First-principles data

Formula  Symmetry  System  Method  Result
SmFe₂Ge₂  I4/mmm  -  DFT-r2SCAN  interband ε2 (3 eV) 10; interband ε2 (5 eV) 10
lithium platinum hydride (Li$_2$PtH$_2$)  Immm, no. 71  $\mathrm{V_{H}}$[0] center, H-rich  DFT-r2SCAN  formation energy 1.33 eV
RbHgCl3  C2/m  -  DFT-HSE06  theoretical band gap 4.05 eV
IrSbS  Pbca, no. 61  $\mathrm{V_{Ir}}$ center  r2SCAN with HSE06 band edges  transition level above valence band (0/-1) 0.89 eV; transition level below conduction band (0/-1) 1.20 eV; transition level above valence band (-1/-2) 1.42 eV; transition level below conduction band (-1/-2) 0.67 eV; transition level above valence band (-2/-3) 1.72 eV; transition level below conduction band (-2/-3) 0.36 eV
Mn$_5$Ge$_3$Br$_{16}$  Cm, no. 8  -  r2SCAN+U+rVV10  net magnetic moment 0.21 μB per atom
Mn2As  Pnma  -  DFT-r2SCAN  mean Bader charge (Mn) 0.65 e; mean Bader charge (As) -1.29 e
Ti$_3$O$_5$(OH)$_2$  C2/m, no. 12  -  r2SCAN+rVV10  formation energy -2.71 eV per atom
Tl3CeU2Te6  C2/m  -  DFT-HSE06  theoretical band gap 1.38 eV